Simulation summary

compound  space group  method  remark  result
rhombohedral GaAlF₆  No. 148  DFT-PBE  -  unit cell volume (hexagonal axes) 288.0 Å³; number of formula units Z 3
monoclinic MoW₃  No. 10  DFT-r2SCAN  -  cell volume V (4 atoms) 63.36 Å³
monoclinic InBiO₄  No. 13  r2SCAN+rVV10  -  cell volume V (12 atoms) 155.0 Å³
AuCu3-type In₃Y  -  vdW-DF-cx  -  cell volume V 96.59 Å³; number of atoms in the cell 4
hexagonal NbTiCP  No. 187  DFT-r2SCAN  -  conventional cell volume (8 atoms) 104.5 Å³; volume per atom 13.06 Å³
monoclinic Ga₆N₅P  No. 8  GFN1-xTB (tight binding)  -  unit cell volume 349.6 Å³; number of formula units Z 2
monoclinic AgPt₂S₄  No. 10  MACE-MPA-0 (machine-learned potential)  -  cell volume 277.6 Å³; number of formula units Z 2; volume per atom 19.82 Å³
rhombohedral LuNa₃Cl₆  No. 148  WC  -  volume of the conventional unit cell (hexagonal axes, 30 atoms) 788.6 Å³
trigonal ScLiTe₂  No. 164  DFT (LDA)  -  volume of the conventional unit cell (Z = 1) 95.70 Å³; volume per atom 23.93 Å³
orthorhombic Ga₄InAlCu₂La₂  No. 25  DFT-r2SCAN  -  cell volume 198.9 Å³; number of atoms in the cell 10; volume per atom 19.89 Å³
tetragonal Li₄OBrI  No. 107  DFT-r2SCAN  -  volume of the unit cell 236.5 Å³; number of formula units Z 2
hexagonal TiGe  No. 187  DFT-r2SCAN  -  unit cell volume 172.1 Å³; number of atoms in the cell 8
orthorhombic HfCuCsSe₃  No. 63  DFT-HSE06  -  conventional cell volume 646.8 Å³; number of formula units Z 4
orthorhombic AlMg₂AgSe₄  No. 31  DFT-r2SCAN  -  cell volume V (16 atoms) 408.5 Å³; volume per atom 25.53 Å³
monoclinic Al₂P₃  No. 12  DFT-PBEsol  -  cell volume 378.0 Å³; number of atoms in the cell 20; volume per atom 18.90 Å³
KHg2RhF8  P2/m  DFT-r2SCAN  -  unit cell volume 171.8 Å³; number of atoms in the cell 12; volume per atom 14.32 Å³
monoclinic MnPS₃  No. 12  SCAN  -  unit cell volume 421.8 Å³; number of atoms in the cell 20
trigonal TiHf₃S₃Se₅  No. 156  vdW-DF-C09  -  cell volume (12 atoms) 272.3 Å³
RbSmSe2  R-3m  DFT-r2SCAN  -  unit cell volume (hexagonal axes) 391.0 Å³; number of formula units Z 3
ZnAl2Te4  I-4  PET-OMAD-S (machine-learned potential)  -  volume of the conventional unit cell (14 atoms) 417.8 Å³
monoclinic FeLiF₄  No. 8  r2SCAN+U  -  unit-cell volume (12 atoms) 201.2 Å³; volume per atom 16.77 Å³
cubic Cu₂S  No. 224  DFT-r2SCAN  -  unit cell volume 118.1 Å³; number of atoms in the cell 6
orthorhombic BeBa₂As₂  No. 36  HSEsol  -  cell volume V (Z = 4) 594.7 Å³; volume per atom 29.73 Å³
tetragonal AuAgYMg  No. 139  HSEsol  -  unit cell volume (16 atoms) 324.8 Å³
monoclinic HgSn₂MgSe₄  No. 10  DFT-PBEsol  -  unit cell volume (8 atoms) 192.6 Å³
monoclinic ZnSiO₆H₆  No. 7  r2SCAN+rVV10  -  volume of the unit cell (Z = 2) 190.1 Å³
hexagonal GaHf₄AsN₂  No. 187  DFT-PBEsol  -  unit cell volume 120.4 Å³; number of atoms in the cell 8
tetragonal BiSnSbTe₄  No. 119  DFT-r2SCAN  -  unit cell volume 487.6 Å³; number of formula units Z 2; volume per atom 34.83 Å³
CS2  Cmce  HSE06+D3  -  unit cell volume (Z = 4) 354.4 Å³
monoclinic SnAlCaGe₂  No. 8  PET-MAD-S 1.6 (machine-learned potential)  doubtful  conventional cell volume (10 atoms) 241.1 Å³
hexagonal GaCr₂C  No. 194  vdW-DF-cx  -  unit-cell volume (Z = 2) 86.96 Å³; volume per atom 10.87 Å³
trigonal InAg₂Au  No. 164  DFT (LDA)  -  cell volume (Z = 1) 69.66 Å³; volume per atom 17.42 Å³